Sr3MgIr8 (space group No. 160) by r2SCAN -> ρλ along the worst axis 22.8 ×10⁻¹⁶ Ω m²
Cu6AsSe2 (space group No. 15) by r2SCAN -> ρλ along the worst axis 33.9 ×10⁻¹⁶ Ω m²
Mn (space group No. 12) by r2SCAN -> ρλ along the worst axis 39.2 ×10⁻¹⁶ Ω m²
AgZn3Ga3 (space group No. 176) by r2SCAN -> ρλ along the worst axis 11.5 ×10⁻¹⁶ Ω m²
YNi3Ga2 (space group No. 191) by r2SCAN -> ρλ along the worst axis 41.6 ×10⁻¹⁶ Ω m²
Zr3Ni2 (space group No. 71) by r2SCAN -> ρλ along the worst axis 18.8 ×10⁻¹⁶ Ω m²
Ba3Ir4Sn16 (space group No. 139) by r2SCAN -> ρλ along the worst axis 31.3 ×10⁻¹⁶ Ω m²
ZrFeSi (space group Pnma) by r2SCAN -> ρλ along the worst axis 61.0 ×10⁻¹⁶ Ω m², spin polarisation of the current -39 %
Ca3Ni2Ga2 (space group No. 57) by r2SCAN -> ρλ along the worst axis 74.3 ×10⁻¹⁶ Ω m²
LaAg5 (space group No. 191) by r2SCAN -> ρλ along the worst axis 22.4 ×10⁻¹⁶ Ω m²
ScZr2Au (space group No. 99) by r2SCAN -> ρλ along the worst axis 22.1 ×10⁻¹⁶ Ω m², spin polarisation of the current -16 %
La2Pt5Al3 (space group Ibam) by r2SCAN -> ρλ along the worst axis 30.4 ×10⁻¹⁶ Ω m²